LDA gives Cl substituting for F (Cl(F)) (next to 1 Mg and 2 Mn) in MgMnF4 (space group P2_1/c, monoclinic) (1 out of 24) a net spin magnetic moment per cell of 0.000 Bohr magnetons and a maximum site-projected spin moment of 4.858 Bohr magnetons. r2SCAN gives Fe substituting for Si (Fe(Si)) in SiO2 (space group I-42d, tetragonal) (12.5% Fe doping) a net spin magnetic moment per cell of 4 Bohr magnetons and a maximum site-projected spin moment of 3.096 Bohr magnetons.